Calculated properties

## Se2Si (I4/mcm)
HSE06+D3(BJ) results
unit cell volume: 334.9 Å³
number of atoms in the cell: 12

## K2Pb2Se4Sr (C2/m)
r2SCAN+rVV10 results
cell volume (Z = 2): 580.1 Å³

## AgBi6Pt (R-3)
r²SCAN results
volume of the conventional unit cell (hexagonal axes): 703.4 Å³
number of atoms in the cell: 24
volume per atom: 29.31 Å³

## TiV2RuN4 (P-3m1)
rev-vdW-DF2 results
volume of the unit cell (Z = 1): 72.76 Å³
volume per atom: 9.095 Å³

## C4GaNb6 (P6_3/mmc)
r²SCAN results
volume of the unit cell: 290.2 Å³
number of atoms in the cell: 22
volume per atom: 13.19 Å³

## AlIn4NSb4 (R3m)
HSE06 results
unit cell volume (hexagonal axes, Z = 3): 893.0 Å³

## AsNOSi2 (P2_1)
SevenNet-0 (machine-learned potential) results
unit cell volume: 157.4 Å³
number of atoms in the cell: 10

## AsIn4NP2 (P3m1)
PBEsol results
cell volume (Z = 1): 187.2 Å³
volume per atom: 23.41 Å³

## CaO6V2 (C2/m)
RPBE results
remark: it relaxed far from the starting structure
unit cell volume (18 atoms): 293.0 Å³

## Li2Na2Nb3O12Ta (R3)
LDA results
cell volume (hexagonal axes): 656.4 Å³
number of formula units Z: 3

## Al2BeO4 (Fd-3m)
r²SCAN results
cell volume V (Z = 8): 454.7 Å³
volume per atom: 8.120 Å³

## LiYTe2 (R-3m)
r²SCAN results
volume of the conventional unit cell (hexagonal axes, Z = 3): 346.3 Å³